Computed values

Within r2SCAN meta-GGA, TaNb8Ge in R-3m is found to have a mass per unit volume of 9.35 g/cm3, a ΔE vs. competing phases of 75 meV atom⁻¹, an energy of cohesion of 6.41 eV/atom and a density of states at the Fermi energy of 0.97 per eV per atom.
Within r2SCAN+U+rVV10, CsCu2PtCl8 in R-3 is found to have an atomic volume of 24.5 Å^3/atom.
Pt2NiAl3 in #160 was studied in r2SCAN+rVV10, where its ΔEf equals -0.67 eV/atom.
Within HSE06 hybrid DFT, the (10-2) CuV3O8 surface in #2 (terminated by O over O, from the bulk band edges) is found to have a surface EA of 6.08 eV.